Calculated properties

DFT (r2SCAN) predicts that Ag2V3TeS6 [Amm2] has an average Bader volume of Ag of 20.2 Å^3, an average Bader volume of V of 9.1 Å^3, an average Bader volume of Te of 29.0 Å^3 and an average Bader volume of S of 19.8 Å^3. DFT (r2SCAN) gives tetragonal SrPtSn₃ [I4mm] a ρλ along the worst axis of 23.7 ×10⁻¹⁶ Ω m². DFT (r2SCAN) predicts that tetragonal ordered Mg₀.₈Cd₀.₂S [I-4m2] has a maximum directional lattice thermal conductivity at 300 K from the Boltzmann transport equation with r2SCAN of 15.07 W/m-K. DFT (r2SCAN) gives cubic Be₂₇PoS₂₆ [F-43m] a calculated energy gap of 2.87 eV. DFT (r2SCAN) predicts that orthorhombic Y₂GaS [Cmcm] has a DOS at EF of 0.39 per eV per atom. r2SCAN with HSE06 band edges gives In on an AlP(110) substrate (remark: this method failed a lab check: a barrier's change between two contacts on one III–V crystal; this method failed a lab check: a barrier's change between two nitrides or other such compounds on Si or Ge) a Schottky barrier Φn of 1.10 eV and a Schottky barrier Φp of 1.15 eV. r2SCAN+U gives RbGaUCl6 [P-31c] a density of states effective mass for electrons of 23 m_0, an effective DOS Nc (T = 300 K) of 2.8e+21 per cm³, a separation between the lowest conduction band and the next one of the same spin of 0.00 eV, a separation between the spin-up and spin-down conduction band minima of 0.89 eV, a valence-band hole effective mass of 5.4 m_0 and a hole DOS effective mass of 3.8 m_0. hybrid DFT (HSE06) gives monoclinic Na₂PaNpN₄ [P2/m] a calculated energy gap of 2.29 eV. hybrid DFT (HSE06) gives rhombohedral ordered BaHf₀.₅Ti₀.₅S₃ [R-3m] a calculated energy gap of 0.71 eV. r2SCAN+rVV10 predicts that Cd3Te2Se [Cc] has an average volume per atom of 32.4 Å³/atom. r2SCAN+rVV10 with HSE06 band edges gives a cubic KZnF₃(100)/tetragonal Bi₂O₂Se(103) heterostructure a valence band offset of KZnF₃ with respect to Bi₂O₂Se of -2.06 eV. PET-OMat-S (machine-learned potential) gives orthorhombic Rb₂TlI₃ [Immm] ((001) in-plane biaxial strain of +1.5%, no out-of-plane cell relaxation) an E_strain of 1.611 meV per atom and a mean in-plane stress (negative in compression) of 0.330 GPa. r2SCAN+rVV10 predicts that monoclinic ZrTaS₄ [P2/m] has a layer strain upon isolation from the bulk of 0.0 %, an interlayer spacing in the crystal of 5.90 angstrom and a closest interlayer contact distance of 3.49 angstrom. r2SCAN+rVV10 predicts that orthorhombic La₂AuAlSe₅ [Cmc2₁] has a first-neighbor distance r(Al–Se) of 2.42 angstrom, a first-neighbor distance r(Au–Se) of 2.48 angstrom and a first-neighbor distance r(La–Se) of 3.03 angstrom. DFT-PBEsol predicts that MnTiF6 [R-3] has a softest optical mode frequency at q = 0 (negative if unstable) of 57.20 1/cm. r2SCAN+rVV10 gives C11H21O2P [P-1] a hull distance of 126 meV per atom, a cohesive energy (E_coh) of 4.33 eV atom⁻¹ and a theoretical density of 1.24 g/cm³. DFT (r2SCAN) predicts that monoclinic NiPd₆Au₂ [C2/m] has a Ni quadrupolar asymmetry parameter ηQ of 0.25. r2SCAN+rVV10 predicts that Na2UPu2Se6 [C2/m] has a zz component of the Na electric-field-gradient tensor in its principal axis system of -0.083 ×10²¹ V/m², a Na quadrupolar asymmetry parameter ηQ of 0.31, a magnitude of the Na quadrupole coupling constant of 0.209 MHz and a highest NQR transition frequency for Na of 0.106 MHz. hybrid DFT (HSE06) predicts that the (001) facet of orthorhombic Co₂Pd₆Ni [Fmmm] (thickness t = 11.4 Å) (remark: doubtful: it includes the strain energy of another functional's geometry) has a surface formation energy of 1.43 J m⁻². hybrid DFT (HSE06) predicts that rhombohedral Cs₂HfTe₃O₁₂ [R-3m] has a calculated energy gap of 3.38 eV. DFT (r2SCAN) predicts that orthorhombic HfTa₂B₄ [Immm] has a ρλ along the worst axis of 27.1 ×10⁻¹⁶ Ω m². DFT (r2SCAN) gives melt-quenched amorphous tin zinc gallium indium oxide (Sn₀.₃₂Zn₀.₂₉Ga₀.₂₅In₀.₁₄O₁.₅₁₅) (remark: a learned potential made the glass) a static relative permittivity of 14.354. HSEsol predicts that tetragonal Ta₅WRu₄ [P4/mmm] (remark: doubtful: the cell is unstable against strain in DFT) has an elastic stiffness coefficient c11 of 265.0 GPa, an elastic stiffness coefficient c12 of 377.2 GPa, an elastic stiffness coefficient c13 of 217.0 GPa, an elastic stiffness coefficient c33 of 439.9 GPa and an elastic stiffness coefficient c44 of 103.8 GPa. DFT-PBEsol predicts that cubic Na₂PdH₆ [Fm-3m] (uniaxial strain ε = +1% along [001]) has an E_strain of 0.114 meV per atom and a uniaxial stress (tension positive) of 0.357 GPa.